Sr2AlRhO6 [P63/mmc] | r²SCAN | cell volume per atom: 12 Å³/atom
Co-Ni-Al compound Co5NiAl6 [#65] | r²SCAN | Ni local moment: 0.15 μB
rubidium thallium zinc bromide RbTl2ZnBr5 [#140] | r2SCAN+rVV10 shifted to the HSE06 gap | refractive index perpendicular to the c axis at 589 nm: 2.13 | real part of the refractive index for E ∥ c at 589 nm: 2.09
Ru7PtNi2 [P3m1] | PET-OMat-S (machine-learned potential) | cell volume per atom: 13 Å³/atom
CuAl2O4 spinel, Ag_Cu center, sublattice concentration 1/4 | PBEsol+DMFT | max. long-lived d moment (PM state): 0.948 μB | largest instantaneous d-shell moment m_inst: 0.977 μB
titanium chloride TiCl3 [#144] | r2SCAN+U+rVV10 | ratio of bulk modulus to shear modulus: 1.73 | speed of sound (longitudinal): 3.48 km s⁻¹ | shear wave velocity: 1.99 km s⁻¹ | average sound velocity: 2.21 km s⁻¹ | Debye temperature T_D: 228 K | κ_L,min: 0.50 W/m-K
hafnium zirconium copper silicide HfZr2Cu4Si4 [#71] | HSE06 | calculated bandgap energy: 0.0 eV
V-W-Pd compound V5W3Pd4 [#107], 33% unlike-species pairs, I4mm ordering | optB88-vdW (remark: doubtful: it includes the strain energy of another functional's geometry) | relative energy taking the I4mm atomic ordering with 50% unlike-species pairs as zero: -27.86 meV/atom
silver niobium sulfide Ag3NbS4 [#215], Ag_Nb center, in the growth limit that most favours this defect | r2SCAN+rVV10 with HSE06 band edges (remark: further charges may be stable) | defect formation energy at mid-gap: 2.59 eV
half-Heusler TaPtGa | PET-OMAD-S (machine-learned potential) | lowest zone-centre optic mode frequency (negative when imaginary): 175.6 cm⁻¹
magnesium mercury zinc selenide MgHgZn2Se4 [#121], H_i center | HSE06 | trap level E_t − E_v (+/-): 1.77 eV | trap depth E_c − E_t (+/-): 0.21 eV
Nb2 Si4 Ta1 W4 Zr1 [#38] | HSE06 | cell volume per atom: 15 Å³/atom
O2 S1 Sc2 [#194], F_O center, in the growth limit that most favours this defect | r2SCAN with HSE06 band edges (remark: further charges may be stable) | defect formation energy of the +1 charge state for E_F at the valence band edge: -1.99 eV
Hf-Ni-Zn-Al compound HfNiZnAl [#216] | r²SCAN | cell volume per atom: 15 Å³/atom
gadolinium scandium silicide GdScSi [#139] | r²SCAN | E_f: -0.7 eV atom⁻¹
Hf-Ni compound Hf5Ni3 [#123] | HSEsol+SOC | cell volume per atom: 17 Å³/atom